Simulation summary

crystal, method, remark, result
"a-Hf–Al–Si–O (16.6 at.% Hf, 11.6 at.% Al, 7.1 at.% Si and 64.7 at.% O)", r²SCAN, a learned potential made the glass, static k value 11.925
a-GeAsTe (atomic ratio Ge:As:Te = 29:40:31), r²SCAN, a learned potential made the glass, static k value 20.628
amorphous Ge15Te45Se40, r2SCAN+rVV10, a learned potential made the glass, ε_static 20.5
"a-Hf–Nb–O (31 at.% Hf, 2 at.% Nb and 67 at.% O)", r²SCAN, a learned potential made the glass, static k value 18.846